Calculations on Ba2Rh [P63mc] with r2SCAN+rVV10 yield an E_coh per atom of 3.57 eV per atom and a calculated density of 5.10 g/cc.

With r2SCAN+rVV10, we obtain for Rb2PuBr4Cl2 [C2/m] an E_coh per atom of 3.53 eV per atom, a calculated density of 4.51 g/cc and a heat of formation with spin-orbit effects included of -2.001 eV per atom.

With r2SCAN meta-GGA, we obtain for Sr3Ca2Au2 [C2/m] an E_coh per atom of 2.85 eV per atom, a calculated density of 4.83 g/cc and a heat of formation with spin-orbit effects included of -0.517 eV per atom.

Calculations on NpSe2I2 [C2/m] with r2SCAN+rVV10 yield an E_coh per atom of 3.71 eV per atom, a calculated density of 6.00 g/cc and a heat of formation with spin-orbit effects included of -1.042 eV per atom.

With r2SCAN meta-GGA, we obtain for ordered Ba0.75Ca0.25 [P4/mmm] an E_coh per atom of 2.03 eV per atom and a calculated density of 3.13 g/cc.

Calculations on Ba3Ge2 [P4/mbm] with r2SCAN meta-GGA yield an E_coh per atom of 3.36 eV per atom and a calculated density of 5.00 g/cc.

Calculations on BaAc2Pu3Te6 [C2/m] with r2SCAN+rVV10 yield an E_coh per atom of 4.66 eV per atom, a calculated density of 8.23 g/cc and a heat of formation with spin-orbit effects included of -1.602 eV per atom.

With r2SCAN meta-GGA, we obtain for NaPuSiS4 [P-1] an E_coh per atom of 4.44 eV per atom, a calculated density of 4.26 g/cc and a heat of formation with spin-orbit effects included of -1.451 eV per atom.